Calculated properties

| compound | symmetry | case | theory | remark | result |
|---|---|---|---|---|---|
| Sc2AlCrS6 | R3 | - | HSE | - | calculated direct gap Eg^dir 2.52 eV |
| MgNi3C | Pm-3m | - | GGA-PBEsol | - | μ_spin(Ni) 0.00 Bohr magnetons |
| Ag2RaSiS4 | I-42m, No. 121 | - | PET-MAD-S 1.6 (machine-learned potential) | - | bulk modulus B 49 GPa |
| SrMgGa4 | P-6m2 | - | GGA-PBEsol | - | formation energy -0.4 eV per atom |
| Ca3As2P | P-62m | -1.5% uniaxial strain along [0001] | HSE | without LO-TO splitting | ω_max(Γ) 415 cm-1 |
| Ti8MnGa2 | Immm, No. 71 | - | r²SCAN | - | average QTAIM charge of Ti 0.74 e; average QTAIM charge of Mn -2.20 e; average QTAIM charge of Ga -1.85 e |
| Cu2ZnSiTe3S | Cm, No. 8 | Va_Zn, in the growth limit that most favours this defect | r2SCAN with HSE06 band edges | further charges may be stable | defect formation energy at the valence band maximum (q = -1) 1.24 eV; defect formation energy at the valence band maximum (q = -2) 1.39 eV |
| Ru2MoGa | P4/mmm, No. 123 | - | r²SCAN | - | average atomic basin volume of ruthenium from Bader analysis 15.9 Å³; average atomic basin volume of molybdenum from Bader analysis 13.3 Å³; average atomic basin volume of gallium from Bader analysis 10.9 Å³ |
| Rb2LiGaF6 | R-3m, No. 166 | - | r²SCAN | - | static dielectric constant 7 |
| NbMoTe4 | R3m, No. 160 | pressurized to 1.5 GPa | r2SCAN+rVV10 | - | calculated band gap 0.0 eV |
| Na3Li3Sc2F12 | Ia-3d | at 300 K | r²SCAN | - | median mean free path Λ of thermal energy carriers 6.4 nm; median vg of heat-carrying phonons 2.6 km/s; median heat-carrier lifetime 2.3 ps |
| low-barium disilicate | - | Fe_Si | r2SCAN with HSE06 band edges | further charges may be stable | zero-phonon line energy E_ZPL for capture of an electron by the defect with charge 0 4.25 eV; relaxation energy for electron capture in charge state 0 1.58 eV; ⟨ħω⟩ (e⁻ capture, initial q = 0) 79 meV; PL band maximum ħω_max for radiative capture of a CBM electron in charge state 0 2.67 eV; emission linewidth at 300 K for electron capture by the 0 charge state 0.87 eV |